Computed values

rubidium thallium tantalum oxide Rb2TlTaO4 in I-4, No. 82 by r²SCAN shifted to the HSE06 gap -> ordinary refractive index at 589 nm 1.88, index of refraction along c at a wavelength of 589 nm 1.87
francium lithium phosphide FrLi2P in Pmmn, No. 59 by r²SCAN+rVV10 shifted to the HSE06 gap -> refractive index for 589 nm light polarised parallel to the a-axis 2.65, refractive index n along [010] at λ = 589 nm 2.85, index of refraction along c at a wavelength of 589 nm 3.21
Tl2Ti4O9 in C2/m by r²SCAN shifted to the HSE06 gap -> refractive index n along [010] at λ = 589 nm 2.28, 589 nm refractive index along an indicatrix axis inclined at 35° to a 2.32, n(589 nm) at 18° from c 2.39
Cs4NaAg3F12 in I4/mmm by r²SCAN shifted to the HSE06 gap -> ordinary refractive index at 589 nm 2.74, index of refraction along c at a wavelength of 589 nm 4.99
C10H4N2S4 in P21/c, No. 14 by r²SCAN+rVV10 shifted to the HSE06 gap -> 589 nm refractive index along an indicatrix axis inclined at 10° to a 1.80, n(589 nm) at 33° from c 2.29, refractive index n along [010] at λ = 589 nm 2.47
Cs3Pb2I2Br5 in I4/mmm by r²SCAN shifted to the HSE06 gap + SOC -> ordinary refractive index at 589 nm 2.24, index of refraction along c at a wavelength of 589 nm 2.30
potassium thallium plutonium oxide K2TlPu3O12 in R-3m, No. 166 by r²SCAN shifted to the HSE06 gap -> ordinary refractive index at 589 nm 2.71, index of refraction along c at a wavelength of 589 nm 2.24
Tm2Na2B2TeO10 in P21/c, No. 14 by r²SCAN shifted to the HSE06 gap -> n(589 nm) at 5° from c 1.76, refractive index n along [010] at λ = 589 nm 1.77, n (λ = 589 nm, E nearly ⊥ bc) 1.78